MgV2O6 (C2/m), at 4 GPa by PBEsol → lowest optical phonon at the zone centre (negative if imaginary) 177.5 cm⁻¹, mean lattice thermal conductivity at 300 K 6.000 W/(m K), mean lattice thermal conductivity at 300 K with a single isotope of each element 6.016 W/(m K)
BaMg(SeO4)2 (R-3) by r2SCAN → electron mass (in the ab plane) 0.53 m_e, electron mass (along c) 0.65 m_e
ScPt₃/InGaP₂ (110) contact by r2SCAN → interface energy 0.22 J/m²
Rb₂PbRhCl₈ (rubidium lead rhodium chloride) (P1̄, #2) by r2SCAN+rVV10 → band centre from the valence band top (filled shells, Rh 4d) -2.50 eV, electrons per atom (filled shells, Cl 3p) 5.4, band centre from the valence band top (filled shells, Cl 3p) -2.40 eV
Al1 Cu1 Ge1 Te4 (I4̄, #82) by r2SCAN + SOC (remark: The undoped crystal's own electrons and holes change the coefficient by 10 μV/K or more up to 10¹⁸ per cm³ at 300 K, up to 10¹⁹ at 600 K and up to 10²⁰ at 900 K, and the second set's often at heavier doping and lower temperature too. Those values hang on the gap, and on giving electrons and holes the same relaxation time. r2SCAN usually makes a gap too narrow. HSE06 gives these bands a gap of 0.56 eV) → undoped conductivity over relaxation time (300 K) 0.036 ×10¹⁸ per Ω m s, undoped conductivity over relaxation time (600 K) 0.48 ×10¹⁸ per Ω m s, undoped conductivity over relaxation time (900 K) 1.6 ×10¹⁸ per Ω m s
Sr5Ge2N6 (C2/c), interstitial N, in equilibrium with the phases into which the crystal would decompose by r2SCAN with HSE06 band edges (remark: further charges may be stable) → formation energy with Fermi level at valence band top (charge +1) 0.83 eV, formation energy with Fermi level at valence band top (charge 0) 2.05 eV, formation energy with Fermi level at valence band top (charge -1) 3.83 eV, formation energy with Fermi level at valence band top (charge -2) 6.84 eV
elpasolite Cs₂LiGdBr₆ by r2SCAN+rVV10 → effective density of valence states at 300 K 3.8e+20 per cm³, distance to the next valence band of its spin 0.00 eV, distance to the valence top of the other spin 0.00 eV
C₂₂H₂₄CdCl₂N₈O₂S₂ (P1̄, #2) by r2SCAN+rVV10 → energy of formation -0.1 eV per atom